Simulation summary

Ba5Pd2Au (space group I4/mcm, #140) / r²SCAN / hull distance: 26 meV atom⁻¹ / cohesive energy Ec: 3.24 eV/atom / N(EF): 0.61 per eV per atom / bare Sommerfeld coefficient: 11.60 mJ/(mol K²) / calculated density: 6.29 g/cm³ / formation energy with SOC: -0.509 eV/atom
VP2 (space group I4/mcm, #140) / r²SCAN / hull distance: 134 meV atom⁻¹ / cohesive energy Ec: 4.34 eV/atom / N(EF): 0.17 per eV per atom / bare Sommerfeld coefficient: 1.23 mJ/(mol K²) / calculated density: 4.51 g/cm³ [observed: VP2 (C2/m): density 4.557 g/cm³ (X-ray)]
ZrBi (space group P2_13, #198) / r²SCAN / hull distance: 10 meV atom⁻¹ / cohesive energy Ec: 4.45 eV/atom / N(EF): 0.46 per eV per atom / bare Sommerfeld coefficient: 2.18 mJ/(mol K²) / calculated density: 10.15 g/cm³ / formation energy with SOC: -0.428 eV/atom
Sr3Mg2Ga4 (space group C2/m, #12) / r²SCAN / hull distance: 56 meV atom⁻¹ / cohesive energy Ec: 2.64 eV/atom / N(EF): 0.47 per eV per atom / bare Sommerfeld coefficient: 10.08 mJ/(mol K²) / calculated density: 4.03 g/cm³
BaSr7Co2Fe6O24 (space group Amm2) / r2SCAN+U / hull distance: 33 meV atom⁻¹ / N(EF): 0.14 per eV per atom / bare Sommerfeld coefficient: 12.8 mJ/(mol K²) / calculated density: 5.74 g/cm³
YTiAs (space group P4/nmm, #129) / r²SCAN / hull distance: 75 meV atom⁻¹ / cohesive energy Ec: 5.03 eV/atom / N(EF): 0.54 per eV per atom / bare Sommerfeld coefficient: 3.84 mJ/(mol K²) / calculated density: 5.81 g/cm³
ZnGeAs2 (space group R3m, #160) / r²SCAN / hull distance: 72 meV atom⁻¹ / cohesive energy Ec: 2.93 eV/atom / N(EF): 0.12 per eV per atom / bare Sommerfeld coefficient: 1.12 mJ/(mol K²) / calculated density: 5.25 g/cm³ [observed: ZnGeAs2 (chalcopyrite, I-42d): density 5.32 g/cm³]
Ca4CuIn3 (space group P4/mmm, #123) / r²SCAN / hull distance: 62 meV atom⁻¹ / cohesive energy Ec: 2.85 eV/atom / N(EF): 0.51 per eV per atom / bare Sommerfeld coefficient: 9.68 mJ/(mol K²) / calculated density: 4.41 g/cm³